Computed values

According to DFT-r2SCAN, Ti₃Fe₂Sn₃ (P-62m, #189) has a mean Bader effective charge QB of Ti of 1.18 e, a mean Bader effective charge QB of Fe of -0.87 e and a mean Bader effective charge QB of Sn of -0.60 e. According to DFT-r2SCAN, HoMoC₂ (Pnma, #62) has a mean Bader effective charge QB of Ho of 1.75 e, a mean Bader effective charge QB of Mo of 1.42 e and a mean Bader effective charge QB of C of -1.58 e. According to DFT-r2SCAN, Sc₈Ni₂In (C2/m, #12) has a mean Bader effective charge QB of Sc of 1.11 e, a mean Bader effective charge QB of Ni of -3.15 e and a mean Bader effective charge QB of In of -2.62 e. At the DFT-r2SCAN level, LaPd4Cu2 (I4/mmm) shows a mean Bader effective charge QB of La of 1.58 e, a mean Bader effective charge QB of Pd of -0.45 e and a mean Bader effective charge QB of Cu of 0.11 e. According to DFT-r2SCAN, Sc₂TaNbGe₂ (P-4m2, #115) has a mean Bader effective charge QB of Sc of 1.51 e, a mean Bader effective charge QB of Ta of 0.32 e, a mean Bader effective charge QB of Nb of 0.38 e and a mean Bader effective charge QB of Ge of -1.86 e. According to DFT-r2SCAN, YPt₆Ga (P4/mmm, #123) has a mean Bader effective charge QB of Y of 1.80 e, a mean Bader effective charge QB of Pt of -0.46 e and a mean Bader effective charge QB of Ga of 0.98 e. According to DFT-r2SCAN, NiPd₄Al₅ (P4/mmm, #123) has a mean Bader effective charge QB of Ni of -1.71 e, a mean Bader effective charge QB of Pd of -1.82 e and a mean Bader effective charge QB of Al of 1.80 e. According to r2SCAN+rVV10, RbSb4F13 (I4/m) has a mean Bader effective charge QB of Rb of 0.92 e, a mean Bader effective charge QB of Sb of 2.22 e and a mean Bader effective charge QB of F of -0.75 e. At the DFT-r2SCAN level, Ca₂PtGe₃ (P6/mmm, #191) shows a mean Bader effective charge QB of Ca of 1.44 e, a mean Bader effective charge QB of Pt of -1.30 e and a mean Bader effective charge QB of Ge of -0.52 e. At the r2SCAN+rVV10 level, lithium trifluoromethanesulfonate (P2₁/c, #14) shows a mean Bader effective charge QB of Li of 0.91 e, a mean Bader effective charge QB of C of 1.89 e, a mean Bader effective charge QB of S of 3.49 e, a mean Bader effective charge QB of O of -1.43 e and a mean Bader effective charge QB of F of -0.66 e. At the DFT-r2SCAN level, La₅MgAl₄ (P4/mmm, #123) shows a mean Bader effective charge QB of La of 1.04 e, a mean Bader effective charge QB of Mg of -0.45 e and a mean Bader effective charge QB of Al of -1.18 e. According to DFT-r2SCAN, La₃Fe₇B₂ (R-3m, #166) has a mean Bader effective charge QB of La of 1.07 e, a mean Bader effective charge QB of Fe of -0.18 e and a mean Bader effective charge QB of B of -0.97 e.